Computed values

## CaSn2O2(PO4)2 in Fddd
DFT (r2SCAN) results
volume: 12 Å³ per atom

## Ca2CdSnBr8 in P2/m
r2SCAN+rVV10 results
electron effective mass: 1.40 electron masses

## Ce4US10 in I4/m
DFT (r2SCAN) results
formation energy: -2.0 eV per atom

## BaScAgS2Se(110) in Cmcm, 11.5 Å film
MS-B86bl results
computed band gap: 1.8 eV

## NaTiBr4 in P2/m
r2SCAN+U+rVV10 results
field gradient Vzz (Na): -0.38 ×10²¹ V/m²
field gradient's asymmetry (Na): 0.43
quadrupole coupling size (Na): 0.957 MHz
highest NQR line (Na): 0.493 MHz
field gradient Vzz (Ti): 5.00 ×10²¹ V/m²
field gradient's asymmetry (Ti): 0.09

## Sc3C2 in R-3m
r2SCAN+rVV10 results
nearest neighbours (Sc–C): 2.19 Å

## Ba3La3MgSe8 in R-3m
r2SCAN+rVV10 results
mean interband ε2 from 800 to 2500 nm: 0.29

## SrBi2O4 in R-3m, +4.5% uniaxial strain along [11-20]
rVV10 results
remark: without LO-TO splitting
highest zone-center phonon: 639 cm⁻¹

## D019 Fe3Ga in P6_3/mmc, -3% biaxial strain in the (0001) plane
CHGNet 0.3.0 (machine-learned potential) results
energy relative to the unstrained cell: 13.58 meV/atom
mean in-plane stress, positive in tension: -6.526 GPa

## Ca2NiPoO6 in P2_1/c
r2SCAN+U shifted to the HSE06 gap results
computed onset above band gap: 0.50 eV
onset of direct absorption at 10 per μm: 2.91 eV
direct absorption at 589 nm: 0.086 per μm
efficiency of an ideal solar cell 0.5 μm thick by direct absorption: 11.9 %

## VNi7Ge2 in I4/mmm, at 4 GPa
DFT (r2SCAN) results
volume: 12 Å³ per atom

## Nb2GaC MAX phase in P6_3/mmc, +1.6% uniaxial strain along [11-20]
hybrid DFT (HSE06) results
volume: 14 Å³ per atom

## Rh2CuGa in P4/mmm
DFT (r2SCAN) results
field gradient Vzz (Rh): -1.58 ×10²¹ V/m²
field gradient's asymmetry (Rh): 0.93
field gradient Vzz (Cu): -0.53 ×10²¹ V/m²
field gradient's asymmetry (Cu): 0.00
quadrupole coupling size (Cu): 2.83 MHz
highest NQR line (Cu): 1.42 MHz

## V2O3(SeO4)2 in C2/c
DFT (r2SCAN) results
magnetic moment: 0.0 μB per atom

## TlCr2V3S8 in Cm
DFT (r2SCAN) results
gap slope with pressure: -11.3 meV/GPa
computed gap slope with log volume: 0.70 eV
computed least direct gap slope with log volume: 1.64 eV
log moment slope with log volume: 0.46
hydrostatic bulk modulus: 61.8 GPa

## CdZnTe2 in R3m, hydrogen at an interstitial site (H_i)
the study of a defect in HSE06 (with r2SCAN+rVV10's lattice and size correction) results
defect's donor level by HSE06, below the conduction-band bottom: 0.69 eV
defect's acceptor level by HSE06, above the valence-band top: 1.01 eV
defect's deepest level by HSE06, from the nearer band edge: 0.69 eV
formation energy of interstitial H⁺ at the valence-band top, from H2 gas, by HSE06: 1.23 eV

## IrPSe in P2_13
OFR2 results
hole mass (harmonic mean over directions): 0.500 m_e

## CaC2 in I4/mmm, partner: Ag(111), face: (0 0 1)
r2SCAN+rVV10 results
work of adhesion to Ag(111) by r2SCAN+rVV10: 1.11 J/m²
wetting ratio with Ag(111) by r2SCAN+rVV10: 0.47
energy of the interface with Ag(111) by r2SCAN+rVV10: 0.83 J/m²

## NaBaPdH3 in P6_3/mmc
r2SCAN + spin-orbit coupling results
undoped conductivity over relaxation time (900 K): 0.00023 ×10¹⁸ per Ω m s

## CaFe2(P2O7)2(112) in P-1, top layer O, then O and O
r2SCAN+U results
moment within spheres of topmost atoms (Fe): 3.86 μB

## Au3Sn2Bi3 in Cmcm
r2SCAN+rVV10 results
volume: 25 Å³ per atom

## Sc5CrRu6 in Immm
DFT (r2SCAN) results
shear modulus: 70.5 GPa
Young's modulus: 184 GPa
Poisson ratio: 0.31
density: 7.79 g/cm³
hydrostatic bulk modulus: 159 GPa
universal anisotropy index: 0.28

## Zr4NiBi2 in I4/mcm
DFT (r2SCAN) results
formation energy: -0.4 eV per atom

## monoclinic ZrO2 in P21/c, C on O's site next to a vacancy of O
hybrid DFT (HSE06) results
net spin moment (charge 0): 0 μB
net spin moment (charge -1): 1 μB
net spin moment (charge -2): 0 μB